Rb2KAu3As2 [R-3m] | r2SCAN+rVV10 shifted to the HSE06 gap | computed absorption threshold measured from the band-gap energy: 0.19 eV | energy at which direct absorption first reaches 10 per micrometre: 2.29 eV | direct absorption coefficient at 589 nm: 5.8 per μm | ideal solar conversion efficiency of a 0.5 micron thick PV cell without phonon-assisted absorption: 22.3 %
LiCN [Pnma] | r2SCAN shifted to the HSE06 gap | energy at which direct absorption first reaches 1 per micrometre: 7.52 eV | computed absorption threshold measured from the band-gap energy: 0.21 eV | energy at which direct absorption first reaches 10 per micrometre: 7.64 eV | direct absorption coefficient at 589 nm: 0.00 per μm | ideal solar conversion efficiency of a 0.5 micron thick PV cell without phonon-assisted absorption: 0.0 %
Ti6Si2B [P-62m], dilute Y solute | DFT (r2SCAN) (remark: it replaces Ti; with a chemical potential of -0.11 eV for the replaced atom) | solution energy E_sol (elemental solute reference): 1.65 eV
VWRhNi [Pmmm], at the lattice parameters of VWRhPt | DFT (r2SCAN) | lowest optical phonon frequency at Γ (imaginary shown as negative): 115.7 1/cm
In3AlAs3Sb [Pmm2], external pressure of 0.5 GPa | DFT (r2SCAN) | computed min. direct gap: 0.300 eV
Ir2SnGe [Pmmn] | DFT (r2SCAN) | 5d orbital population per Ir atom (occupied states): 8.2 | centroid of the occupied Ir 5d PDOS (E_F = 0): -2.98 eV | 5s orbital population per Sn atom (occupied states): 1.4 | centroid of the occupied Sn 5s PDOS (E_F = 0): -7.99 eV | 5p orbital population per Sn atom (occupied states): 2.5 | centroid of the occupied Sn 5p PDOS (E_F = 0): -3.90 eV
ZrNiAs [Pnma] | DFT (r2SCAN) | real relative permittivity (n² − k²) at 633 nm: 5.7 | ε_2 at 633 nm: 20
LiK3S2 [P-4m2] | GAM | lowest optical phonon frequency at Γ (imaginary shown as negative): -117.5 1/cm
Y8C2BiPb3 [Amm2], -0.8% biaxial strain in the (001) plane | hybrid DFT (HSE06) | density of electronic states g(E) within roughly 0.4 eV on either side of the Fermi level: 0.400 states/eV per atom
AgBiOF2 [Cmcm] | DFT (r2SCAN) | average atomic basin volume of silver from Bader analysis: 21.1 Å³ | average atomic basin volume of bismuth from Bader analysis: 17.1 Å³ | average atomic basin volume of oxygen from Bader analysis: 13.3 Å³ | average atomic basin volume of fluorine from Bader analysis: 12.9 Å³
La2Ni4InP3 [P-4m2] | DFT (r2SCAN) | mean interband ε″ (800–2500 nm): 24
Rb3TlO2 [Pmmn] | r2SCAN+rVV10 shifted to the HSE06 gap | a-axis refractive index at 589 nm: 1.24 | RI at 589 nm (along b): 2.20 | refractive index along the c axis at 589 nm: 2.10
RbNaHg2Br6 [R-3] | r2SCAN+rVV10 | average volume per atom: 35.7 Å³ per atom
MgZn3O4 [Pmn2_1], Mg 2p core electrons, reference: magnesium, in space group 194 | DFT (r2SCAN) | binding energy with respect to the top of the valence band: 47.88 eV | BE shift: -1.62 eV | core-level shift excluding final-state screening: -3.75 eV | final-state contribution to the core-level shift: 2.14 eV
In2Ga6P7As [R3m], tin dopant on a gallium site (Sn_{Ga}) (site 5 of 6), on 1 of 18 sublattice sites | hybrid DFT (HSE06) | computed widest gap in the density of states around E_F: 1.249 eV | computed highest occupied to lowest unoccupied eigenvalue gap: 0.000 eV
LiPaBr6 [C2] | r2SCAN+rVV10 | average atomic basin volume of lithium from Bader analysis: 3.9 Å³ | average atomic basin volume of protactinium from Bader analysis: 18.8 Å³ | average atomic basin volume of bromine from Bader analysis: 37.9 Å³